Computed values

## NO6Cl (C2/c, #15)
r2SCAN+D4 results
volume of the conventional unit cell (Z = 4): 413.4 Å³